Calculated properties

| Formula | Space group | Functional | Result | expt. |
|---|---|---|---|---|
| β-lead(IV) oxide (PbO2) | P42/mnm | r2SCAN | heat capacity at constant volume (50 K) 15.0 J/(mol K); heat capacity at constant volume (100 K) 31.5 J/(mol K); heat capacity at constant volume (200 K) 51.0 J/(mol K); heat capacity at constant volume (298 K) 61.2 J/(mol K); heat capacity at constant volume (600 K) 70.8 J/(mol K); heat capacity at constant volume (1000 K) 73.2 J/(mol K) | heat capacity = 64.64 J/(mol K) (298 K) |
| L10 PtNi | - | PBEsol+DMFT | γ 14.448 mJ/(mol K²) | Pt0.5Ni0.5 (alloy, disordered fcc, Fm-3m): Sommerfeld coefficient = 12.81 mJ/(mol K²) (polycrystal, disordered, low-temperature specific heat) |